Simulation summary

Calculations on orthorhombic FeVO4 in Cmcm with AM05+U (remark: not the ground state) yield a total spin moment per formula unit of 5.00 μB.

Calculations on orthorhombic Gd3Si2O8Br in Ima2 with PBE+U (remark: other calculations of this phase find no net moment) yield a magnetic moment of 21.0 μB per formula unit.

Calculations on orthorhombic Ti2VIn in Cmcm with DFT (r2SCAN) (remark: the magnetic order is undecided) yield a magnetic moment per formula unit of 1.85 μB.

With r2SCANh, we obtain for tetragonal Mg4ZnSe5 in I-4 a total spin moment of 0.00 μB per formula unit.

Calculations on alpha-HfW2O8 with hybrid DFT (HSE06) yield a total magnetic moment per formula unit of 0.00 μB.

With r2SCAN+rVV10, we obtain for tetragonal AgHg2InS4 in I-4 a net magnetic moment per formula unit of 0.00 μB.

Calculations on tetragonal Mg2RhH5 in P4/nmm with DFT (r2SCAN) yield a total spin moment of 0.00 μB/formula unit.

With DFT-PBEsol, we obtain for Ca5YGe3 in Imm2 a net moment per formula unit of 0.00 μB.

With DFT (r2SCAN), we obtain for cubic PuZn2 in Fd-3m (remark: other calculations of this phase find no net moment) a magnetic moment of 5.43 μB per formula unit.

Calculations on hexagonal PuI2 in P6_3mc with r2SCAN+rVV10 yield a net moment of 6.0 μB per formula unit.

Calculations on tetragonal Y5SbTe4 in I4/mmm with DFT (r2SCAN) yield a magnetic moment of 0.00 μB/formula unit.

With DFT-PBE, we obtain for orthorhombic Cr3B4 in Immm a net moment of 0.00 μB/formula unit.